First-principles data

Compound; Space group; Method; Remark; Seebeck coefficient at zero doping and T = 300 K [μV K⁻¹]; Seebeck coefficient at zero doping and T = 600 K [μV K⁻¹]; Seebeck coefficient at zero doping and T = 900 K [μV K⁻¹]
SrAg2Si2; I4/mmm; r2SCAN with spin–orbit coupling; The undoped crystal's own electrons and holes change the coefficient by 10 μV/K or more up to 10²⁰ per cm³ at 300 K, up to 10²¹ at 600 K and up to 10²¹ at 900 K, and the second set's often at heavier doping and lower temperature too. Those values hang on the overlap, and on giving electrons and holes the same relaxation time. r2SCAN can close a real gap; 0; 0; 1